rMS-RPBEl run on TaWSe3Te in P3m1, #156, +4.5% shear strain between [0001] and [1-100] finished: calculated VBM–CBM gap = 0.00 eV
r2SCAN-L run on AlB2P2As in I-4m2, #119, -1% biaxial strain in the (001) plane finished: average volume per atom = 14.9 Å³ per atom
r2SCAN with HSE06 band edges run on Rb2ThF6 in P-62m, #189, fluorine-site vacancy, site 3g at 0.67 0 0.5 (remark: further charges may be stable) finished: donor level (0/+1) above Ev = 7.13 eV, donor ionization energy (0/+1) = 1.59 eV, acceptor ionization energy (-1/0) = 8.47 eV, acceptor level (-1/0) below Ec = 0.26 eV
r2SCAN + SOC run on CuMgInTe3 in Cm, #8, conduction electrons (remark: The undoped crystal's own electrons and holes change the coefficient by 10 μV/K or more up to 10¹⁸ per cm³ at 900 K, and the second set's often at heavier doping and lower temperature too. Those values hang on the gap, and on giving electrons and holes the same relaxation time. r2SCAN usually makes a gap too narrow. HSE06 gives these bands a gap of 1.24 eV) finished: maximum power factor per unit relaxation time (PF/τ) for Seebeck magnitudes ≥ 100 μV/K at 300 K = 4.6 ×10¹⁰ W/(m K² s)
r2SCAN meta-GGA run on Ba3ScGa2O8 in C2/m, #12 finished: energy above the convex hull = 60 meV/atom, cohesive energy = 5.49 eV atom⁻¹, theoretical density = 5.54 g/cm³
HSE06 hybrid DFT run on Li2InGaSe4 in I-4, #82, at 8 GPa finished: calculated VBM–CBM gap = 3.32 eV
r2SCAN+rVV10 run on LiPtCl4 in C2/c, #15 finished: Pt 5d PDOS per atom integrated over occupied states = 8.3, centre of gravity of the occupied Pt 5d states with respect to the top of the valence band = -3.20 eV, Cl 3p PDOS per atom integrated over occupied states = 5.4, centre of gravity of the occupied Cl 3p states with respect to the top of the valence band = -3.07 eV
r2SCAN meta-GGA run on Y3Mg3Pd2Al in P-62m, #189 finished: formation energy = -0.52 eV atom⁻¹